Simulation summary

CdMg4S4Te [I4/m, #87] | SevenNet-l3i5 (machine-learned potential) | bulk modulus K 68 GPa
GaFe [Pmna, #53] | r2SCAN meta-GGA | bulk modulus K 135 GPa
Al8Mn4Zr [I4/mmm, #139] | r2SCAN meta-GGA | bulk modulus K 111 GPa
Ca2Pt7Ga12 [P-6] | r2SCAN meta-GGA | bulk modulus K 123 GPa
cobalt disilicide [C2/m, #12], constrained to the CoGe2 lattice | r2SCAN meta-GGA | bulk modulus K 81 GPa; vs experimental value: CoSi2 (Fm-3m): bulk modulus 158 GPa (298 K, 660 A film on Si(100), from fitted C11 and C12, Brillouin scattering)
PtLaP [P63/mmc, #194] | r2SCAN meta-GGA | bulk modulus K 122 GPa
C2H8NNaO6P2 [P-1, #2] | r²SCAN+rVV10 | bulk modulus K 29 GPa
ZnIn2Ga [R3m] | r2SCAN meta-GGA | bulk modulus K 44 GPa
SnAgPr [P63mc, #186] | r2SCAN meta-GGA | bulk modulus K 71 GPa
SnCu8S8 [P-4m2, #115] | r2SCAN meta-GGA | bulk modulus K 85 GPa
TcMo2V [Fm-3m, #225] | r2SCAN meta-GGA | bulk modulus K 268 GPa
Ga5CuTi4 [P4/m, #83] | DFT (PBEsol) | bulk modulus K 128 GPa
Ni3Co [R-3m, #166] | r2SCAN meta-GGA | bulk modulus K 223 GPa
TaHfNb2C2N2 [C2/m, #12] | SevenNet-0 (machine-learned potential) | bulk modulus K 288 GPa
Mo2RuTe4 [P-1, #2] | r²SCAN+rVV10 | bulk modulus K 47 GPa
NiHfP [Pnma, #62] | r2SCAN meta-GGA | bulk modulus K 202 GPa
NiEr3Si3 [C2/m, #12] | r2SCAN meta-GGA | bulk modulus K 107 GPa
YZrZn4 [Pmmm] | r2SCAN meta-GGA | bulk modulus K 92 GPa
WV3 [Immm, #71] | r2SCAN meta-GGA | bulk modulus K 222 GPa
Zn2IrLa2 [C2/m, #12] | r2SCAN meta-GGA | bulk modulus K 60 GPa
La4AsP2Se [P2/m, #10] | MACE-MPA-0 (machine-learned potential) | bulk modulus K 70 GPa
AuBaAs2 [Cmcm, #63] | r²SCAN+rVV10 | bulk modulus K 68 GPa
Al2PdLa [Cmcm, #63] | r2SCAN meta-GGA | bulk modulus K 81 GPa
AlYMgSi2 [P3m1, #156] | HSE03 | bulk modulus K 73 GPa